| compound | symmetry | case | theory | remark | result |
|---|---|---|---|---|---|
| Ga$_5$Sr$_5$Si | P$\bar{6}$m2 | - | DFT-r2SCAN | - | 11 component of the elastic stiffness tensor in Voigt notation 68.1 GPa; 12 component of the elastic stiffness tensor in Voigt notation 28.0 GPa; 13 component of the elastic stiffness tensor in Voigt notation 24.1 GPa; 33 component of the elastic stiffness tensor in Voigt notation 80.9 GPa; 44 component of the elastic stiffness tensor in Voigt notation 25.3 GPa |
| Cd$_2$PbSiBi$_4$ | I$\bar{4}$2m | - | DFT-PBEsol | - | heat of formation 0.24 eV atom⁻¹ |
| CuNiLaAs$_2$ | I$\bar{4}$m2 | - | DFT-r2SCAN | - | La 5d PDOS at E$_F$ (states/eV/La atom) 0.50; La 4f PDOS at E$_F$ (states/eV/La atom) 0.12; Ni 3d PDOS at E$_F$ (states/eV/Ni atom) 0.73; Cu 3d PDOS at E$_F$ (states/eV/Cu atom) 0.12; As 4s PDOS at E$_F$ (states/eV/As atom) 0.034; As 4p PDOS at E$_F$ (states/eV/As atom) 0.41 |
| MnTaSi | Amm2 | - | DFT-r2SCAN | - | net spin moment 0.00 μB/atom |
| Sn$_2$Ru | I4/mcm | +1% biaxial strain in the (110) plane | DFT-r2SCAN | without LO-TO splitting | top zone-centre optical mode 221 1/cm |
| IrNi$_5$ | C2/m | - | DFT-r2SCAN | - | Ni 3d PDOS at E$_F$ (states/eV/Ni atom) 1.08; Ir 5d PDOS at E$_F$ (states/eV/Ir atom) 0.79 |
| Rb$_4$GeP$_4$S$_{12}$ | C2/c | - | DFT-HSE06 | - | a 12.849 Å; length of lattice vector b 8.374 Å; c-axis lattice parameter 24.066 Å; angle between the a and c axes 101.89 deg |
| BaMn2PN | Cmcm | - | DFT-r2SCAN | - | conduction-band density-of-states effective mass 1.4 mₑ; N$_C$ (300 K) 4.1e+19 cm⁻³; energy offset of the next same-spin conduction band 0.46 eV; m$_h$ 1.5 mₑ; hole DOS mass m$_{dh}$ 3.7 mₑ; 300 K effective density of valence-band states N$_V$ 1.8e+20 cm⁻³ |
| C$_6$Cl$_2$N$_4$S$_2$ | P2$_1$/c | at 6 GPa | HSE06+D3 | - | effective mass of electrons 1.19 mₑ |
| YTeF | P6$_3$mc | - | PET-MAD-S 1.6 (machine-learned potential) | - | volume 24.3 Å³/atom |
| Tl4TeSe5 | I4/m | - | r2SCAN+rVV10 | - | interband part of Im ε(ω) at a photon energy of 3 eV 10; interband part of Im ε(ω) at a photon energy of 5 eV 5.9 |
| Sn$_3$Sb$_4$ | P$\bar{4}$3m | - | r2SCAN+rVV10 | - | splitting of the top two valence bands 0.00 eV |